formula	symmetry	functional	result
Br10La6Pt	P-1	r2SCAN+rVV10	unit cell volume 563.7 Å³; number of formula units Z 1
C3Pb3Si2	Fmm2	PET-OMat-S (machine-learned potential)	unit cell volume 652.1 Å³; number of atoms in the cell 32
Th2ZnH4	I4/mcm	r2SCAN+D4	unit cell volume (Z = 4) 368.2 Å³; volume per atom 13.15 Å³
Al4Cu5Ru	P3m1	SevenNet-l3i5 (machine-learned potential)	unit-cell volume 136.0 Å³; number of atoms in the cell 10
AgBa2Ge4Pt3	P-4m2	r²SCAN	unit cell volume 212.6 Å³; number of atoms in the cell 10
MoNiTi2	Fm-3m	PET-OMat-S (machine-learned potential)	cell volume 232.7 Å³; number of atoms in the cell 16
lithium superoxide (LiO2)	Pnnm	HSEsol	unit-cell volume (6 atoms) 48.64 Å³
BiClSe4Th3	Pm	HSEsol	unit cell volume (9 atoms) 236.0 Å³
2H-aluminum phosphide	-	PET-OMat-S (machine-learned potential)	cell volume V (4 atoms) 83.54 Å³
Br6Fr2InNa	Fm-3m	r2SCAN+rVV10	volume of the unit cell (Z = 4) 1369 Å³; volume per atom 34.23 Å³
calcium metagermanate (CaGeO3)	C2/c	r²SCAN	volume of the unit cell (Z = 8) 536.0 Å³
CoCsO2	Cc	r²SCAN	volume of the unit cell 571.8 Å³; number of atoms in the cell 32